Computed values

1. CsNa₂Ge₁₇ (space group #227): r2SCAN meta-GGA absorption of a small sphere in water (400 to 700 nm) 7.1 μm²/μm³, absorption of a small sphere in water (700 to 1350 nm) 12 μm²/μm³
2. La₂AgZn₆ (space group #225): r2SCAN meta-GGA absorption of a small sphere in water (400 to 700 nm) 25 μm²/μm³, absorption of a small sphere in water (700 to 1350 nm) 4.3 μm²/μm³